First-principles data

Calculations on SrBi$_{3}$O$_{4}$I$_{3}$ (I4mm, tetragonal) with r2SCAN+rVV10 yield a main component V$_{zz}$ of the EFG tensor at Sr of -0.36 ×10²¹ V/m², a (V$_{xx}$ − V$_{yy}$)/V$_{zz}$ at the Sr site of 0.00, a modulus of the strontium nuclear quadrupole coupling e²Qq/h of 2.66 MHz and a highest nuclear quadrupole resonance frequency of strontium of 0.444 MHz. With DFT-r2SCAN, we obtain for Zr3CSe3 (P21/m) a main component V$_{zz}$ of the EFG tensor at C of -0.27 ×10²¹ V/m² and a (V$_{xx}$ − V$_{yy}$)/V$_{zz}$ at the C site of 0.35.